First-principles data

PBEsol run on Ta5TiCN5 (P3m1) finished: unit cell volume (Z = 1) = 126.7 Å³, volume per atom = 10.56 Å³
r2SCAN+rVV10 run on C16H14CoN2O5 (P-1) finished: unit cell volume = 707.6 Å³, number of atoms in the cell = 76
PET-OMAD-S (machine-learned potential) run on MoIr (P-6m2) finished: unit cell volume = 29.17 Å³, number of atoms in the cell = 2, volume per atom = 14.59 Å³
BEEF-vdW run on TiTaAlC (P-3m1) finished: cell volume V = 113.6 Å³, number of atoms in the cell = 8
r2SCAN run on MgSc3O (Cmmm) finished: cell volume V = 366.8 Å³, number of formula units Z = 4
r2SCAN+D4 run on AuSbTe (Pca21) finished: unit-cell volume (12 atoms) = 343.1 Å³
PBEsol run on TiPt7Si5Ge3 (Pm) finished: cell volume V (16 atoms) = 247.7 Å³
PBE run on HfTiSbP (P6_3mc) finished: cell volume = 155.5 Å³, number of formula units Z = 2
r2SCAN run on BaSrNb4N8 (P-31m) finished: unit cell volume = 238.1 Å³, number of atoms in the cell = 14
LDA run on ScZrRhCu (F-43m) finished: unit cell volume (16 atoms) = 261.1 Å³
r2SCAN run on trigonal BaSi2 (P-3m1) finished: unit cell volume (3 atoms) = 76.52 Å³
r2SCAN run on HfNbC2 (P4/mmm) finished: unit cell volume (4 atoms) = 47.27 Å³